formula & symmetry & case & functional & remark & result \\
\hline
Sn$_3$CdSe$_4$ & P4/mmm & sheared by +4.5% between the [100] and [001] axes & PBEsol & - & density of states N(E) averaged over approximately E$_F$ ± 0.2 eV 0.124 states/eV per atom; strain-induced change in total energy 2.405 meV/atom; shear stress τ 0.680 GPa \\
IrPd7 & Fm-3m & - & LDA (VWN) & - & density of states N(E) averaged over approximately E$_F$ ± 0.2 eV 1.747 states/eV per atom \\
AuPd$_5$Mg$_4$ & P4/mmm & (110) surface plane, thickness t = 4.5 Å & HSE03 & doubtful & density of states N(E) averaged over approximately E$_F$ ± 0.2 eV 0.249 states/eV per atom \\
ZrTaNb2Ge2 & P4mm & - & r2SCAN & - & density of states N(E) averaged over approximately E$_F$ ± 0.2 eV 0.381 states/eV per atom \\
Sc2Sn & P4/nmm & - & HSE06 & - & density of states N(E) averaged over approximately E$_F$ ± 0.2 eV 0.287 states/eV per atom \\
CoZr$_2$Si$_2$ & C2/m & -1% uniaxial deformation along [100] & PBEsol & - & density of states N(E) averaged over approximately E$_F$ ± 0.2 eV 0.694 states/eV per atom; strain-induced change in total energy 0.978 meV/atom; uniaxial tensile stress (negative in compression) -2.197 GPa \\
CaZnBi & I4/mmm & - & optB86b-vdW & - & density of states N(E) averaged over approximately E$_F$ ± 0.2 eV 0.297 states/eV per atom \\
AlCu$_6$Ti & Pmm2 & - & MGGAC & - & density of states N(E) averaged over approximately E$_F$ ± 0.2 eV 0.422 states/eV per atom \\
Au$_4$ZrMg$_3$ & Im$\bar{3}$m & - & r2SCAN & - & density of states N(E) averaged over approximately E$_F$ ± 0.2 eV 0.563 states/eV per atom \\
WBaAs$_3$ & C2/m & - & rMS-RPBEl & - & density of states N(E) averaged over approximately E$_F$ ± 0.2 eV 0.387 states/eV per atom \\
kotulskite (palladium monotelluride) & - & (0001) in-plane biaxial strain of +0.5% & TPSS & - & density of states N(E) averaged over approximately E$_F$ ± 0.2 eV 0.522 states/eV per atom; average electron speed at the Fermi level 5.783 10⁵ m/s; strain-induced change in total energy 0.518 meV/atom; average in-plane stress (σ$_{xx}$ + σ$_{yy}$)/2 (tensile > 0) 0.820 GPa \\
ScTiN2 & P4/mmm & on the lattice of ScZrN2 & WC & - & density of states N(E) averaged over approximately E$_F$ ± 0.2 eV 0.349 states/eV per atom; average electron speed at the Fermi level 5.546 10⁵ m/s \\
Hf2Ti2N & Cmmm & - & PBEsol & - & density of states N(E) averaged over approximately E$_F$ ± 0.2 eV 0.723 states/eV per atom \\
Sn$_2$AgMgSr & I$\bar{4}$m2 & -1.5% uniaxial deformation along [001] & r2SCAN+D3(BJ)+SOC & - & density of states N(E) averaged over approximately E$_F$ ± 0.2 eV 0.210 states/eV per atom; strain-induced change in total energy 1.649 meV/atom; uniaxial tensile stress (negative in compression) -1.268 GPa \\
Cr4Ni & Fmmm & - & HSE12 & - & density of states N(E) averaged over approximately E$_F$ ± 0.2 eV 0.510 states/eV per atom \\
Al$_2$CdZr & P4/mmm & - & LDA & - & density of states N(E) averaged over approximately E$_F$ ± 0.2 eV 0.258 states/eV per atom; average electron speed at the Fermi level 7.844 10⁵ m/s \\
InZnPdBa & R3m & - & HSE06 & - & density of states N(E) averaged over approximately E$_F$ ± 0.2 eV 0.468 states/eV per atom; average electron speed at the Fermi level 5.549 10⁵ m/s \\
AlZn$_2$MgCa & I$\bar{4}$m2 & (001) in-plane biaxial strain of +1.5% & PBEsol & - & density of states N(E) averaged over approximately E$_F$ ± 0.2 eV 0.488 states/eV per atom; average in-plane stress (σ$_{xx}$ + σ$_{yy}$)/2 (tensile > 0) 1.106 GPa \\
Ti4C2AsP & P-6m2 & - & HSE06 & - & density of states N(E) averaged over approximately E$_F$ ± 0.2 eV 0.499 states/eV per atom \\
RuW & Pm$\bar{3}$m & lattice fixed to that of TiRu & PBEsol & - & density of states N(E) averaged over approximately E$_F$ ± 0.2 eV 1.768 states/eV per atom; average electron speed at the Fermi level 3.680 10⁵ m/s; spin polarisation near the Fermi level 11.04 %; elastic constant C$_{11}$ 33.94 GPa; elastic constant C$_{12}$ 565.3 GPa; elastic constant C$_{44}$ 119.7 GPa \\
Sn$_3$SSe$_2$Te$_3$ & P3m1 & - & HSE06 & - & density of states N(E) averaged over approximately E$_F$ ± 0.2 eV 0.117 states/eV per atom \\
NiPt$_3$Co$_4$ & Immm & (010) surface plane, thickness t = 5.6 Å & HSE06 & doubtful: the cells may be in different spin or electronic states, so their differences needn't come from the stated change & density of states N(E) averaged over approximately E$_F$ ± 0.2 eV 0.298 states/eV per atom; spin polarisation near the Fermi level -6.33 %; maximum local spin moment 2.483 μB \\
Sn2TiS3Te3 & P3m1 & - & HSE06 & doubtful & density of states N(E) averaged over approximately E$_F$ ± 0.2 eV 0.169 states/eV per atom \\
Fe2Co2PtNi & P-3m1 & (10-10) surface, 14.0 Å film & r2SCAN & - & density of states N(E) averaged over approximately E$_F$ ± 0.2 eV 0.488 states/eV per atom; spin polarisation near the Fermi level -46.37 %; maximum local spin moment 3.293 μB \\